DFT results

MnNbAl (P6₃/mmc) | PBEsol+SOC | largest atomic spin magnetic moment: 2.683 μ_B | largest single-atom μ_orb (magnitude): 0.034 μ_B
Rb₂PdH₆ (Fm3̄m) | LDA | isotropic Poisson ratio (VRH): 0.315 | isotropic aggregate VP: 2.950 km s⁻¹ | aggregate shear-wave velocity VS: 1.532 km s⁻¹ | elastic Debye temperature θD: 203.9 K
Ba₂CoRhO₆ (I4/mmm) | r2SCAN+U | bare Drude plasma energy: 1.93 eV | minimum Drude plasma frequency over polarization directions: 1.66 eV | αs (opaque sample): 70 % | daylight transmittance of a 10 nm film: 59 % | width of the energy range where the principal components of Re ε differ in sign: 0.00 eV | mean imaginary dielectric constant ε₂ due to interband transitions at wavelengths of 800 to 2500 nm: 4.8
Sc₈Fe₂Zn (Imm2) | r²SCAN | average partial charge on scandium by Bader partitioning: 1.16 e | average partial charge on iron by Bader partitioning: -3.30 e | average partial charge on zinc by Bader partitioning: -2.72 e